First-principles data

r2SCAN run on BH3Li in C2/m, no. 12 finished: net moment per formula unit = 0.00 μB